compound; symmetry; functional; result
Ga2InAl2N5; R3m; MACE-MPA-0+D3(BJ) (machine-learned potential); "unit cell volume (hexagonal axes) 287.8 Å³; number of atoms in the cell 30; volume per atom 9.592 Å³"
Zr2Hf2S6TeSe; Cm; rev-vdW-DF2; "unit cell volume 569.9 Å³; number of formula units Z 2; volume per atom 23.75 Å³"
GeSnO4; Cmmm; DFT-LDA; "unit cell volume 129.3 Å³; number of formula units Z 2"
MnGa4; Im-3m; AM05; "unit cell volume (10 atoms) 167.8 Å³; volume per atom 16.78 Å³"
K2BeGeTe4; I-4; r²SCAN; unit cell volume (Z = 2) 542.3 Å³
CdPb2Cl6; P-31m; GGA-PBEsol; unit cell volume (Z = 1) 255.0 Å³
Cs4SeCl2; I4_1/amd; r2SCAN+rVV10; unit cell volume (Z = 4) 1257 Å³
Mg2B; P-3m1; r²SCAN; "unit cell volume 94.50 Å³; number of formula units Z 2; volume per atom 15.75 Å³"